Calculated properties

Q: What does r2SCAN+rVV10 with HSE06 band edges give for a film of F-43m BAs(110) on Cc BiScO3(010), coincidence cell 2?
A: The valence offset (film less substrate) is 2.75 eV and the conduction offset (film less substrate) is 0.917 eV.

Q: What does r2SCAN meta-GGA give for a random solid solution of Cr2.5W2.5Si3 (space group I4/mcm, No. 140)?
A: The mean sizes of spin moments in atomic spheres (W) is 0.06 μB and the mean sizes of spin moments in atomic spheres (Cr) is 1.79 μB.

Task: estimate the PET-OMAD-S (machine-learned potential) result for In3Te8Y3Zr (space group R-3m, No. 166).
Answer: energy of formation -0.94 eV per atom

Task: estimate the r2SCAN meta-GGA result for delta-O7Si2Y2 (space group Pnma, No. 62).
Answer: highest phonon frequency 1075 cm-1, highest longitudinal phonon frequency at gamma 1075 cm-1, mean phonon frequency 452 cm-1, Debye temperature of the mean phonon frequency 867 K, widest phonon gap 182 cm-1 and zero point energy 84.0 meV/atom

Q: What does r2SCAN+rVV10 give for beta-HfIN (at 300 K)?
A: The lattice thermal conductivity within one 100 nm grain (a) is 12 W/(m K), the lattice thermal conductivity within one 100 nm grain (b) is 12 W/(m K) and the lattice thermal conductivity within one 100 nm grain (c) is 0.53 W/(m K).

Q: What does r2SCAN and r2SCAN+rVV10 give for half-Heusler BiLiMg?
A: The static permittivity is 14.3.

Task: estimate the r2SCAN+SOC result for conduction-band electrons in AgCu3In4Te8 (space group P1, No. 1) (remark: The undoped crystal's own electrons and holes change the coefficient by 10 μV/K or more up to 10¹⁸ per cm³ at 600 K and up to 10¹⁸ at 900 K, and the second set's often at heavier doping and lower temperature too. Those values hang on the gap, and on giving electrons and holes the same relaxation time. r2SCAN usually makes a gap too narrow. HSE06 gives these bands a gap of 0.75 eV).
Answer: Seebeck coefficient at 300 K (doping 1e+18 per cm³) -135 μV/K, Seebeck coefficient at 300 K (doping 1e+19 per cm³) -48 μV/K and Seebeck coefficient at 300 K (doping 1e+20 per cm³) -55 μV/K

Q: What does DFT (PBEsol) give for CrCo2 (space group Fmmm) (remark: doubtful: it relaxed to a cell whose proportions differ from the given one's by over 8%)?
A: The bulk modulus is 286 GPa.

Task: estimate the r2SCAN meta-GGA result for NiRhSi (space group Pnma, No. 62).
Answer: electrons per atom (filled shells, Ni 3d) 8.9, band centre from the Fermi level (filled shells, Ni 3d) -2.15 eV, electrons per atom (filled shells, Rh 4d) 8.4, band centre from the Fermi level (filled shells, Rh 4d) -2.88 eV, electrons per atom (filled shells, Si 3p) 2.8 and band centre from the Fermi level (filled shells, Si 3p) -4.67 eV

Q: What does r2SCAN+rVV10 give for CeSe2Y (space group R-3m, No. 166)?
A: The energy above hull is 0.0 meV/atom, the cohesive energy is 5.62 eV/atom and the density is 6.36 g/cm³.

Q: What does r2SCAN meta-GGA give for F7K2Li2Sr (space group C2/m, No. 12)?
A: The nearest neighbours (Li–F) is 1.87 Å, the nearest neighbours (Sr–F) is 2.48 Å and the nearest neighbours (K–F) is 2.63 Å.

Task: estimate the vdW-DF3-opt2 result for H4Mg10O18Si3 (space group Pnn2, No. 34).
Answer: elastic constant C33 273 GPa, elastic constant C44 87.2 GPa and elastic constant C66 86.6 GPa

Q: What does r2SCAN meta-GGA give for Fe3SiV2 (space group P63/mmc, No. 194)?
A: The nearest neighbours (Fe–Fe) is 2.27 Å, the nearest neighbours (Fe–Si) is 2.37 Å and the nearest neighbours (V–Fe) is 2.73 Å.

Q: What does r2SCAN meta-GGA give for Ba3FeO9Sn2 (space group P-3m1, No. 164)?
A: The Curie temperature is 266 K, the mean field temperature is 426 K, the Curie Weiss temperature is 426 K and the magnon bandwidth is 84 meV.

Q: What does r2SCAN+D3(BJ)-ATM give for YPdAl5 (space group P4/mmm)?
A: The volume is 18.0 Å³ per atom.

Task: estimate the HSE06 hybrid DFT result for Ca2MgMoO6 (space group C2/m, No. 12).
Answer: theoretical band gap 3.74 eV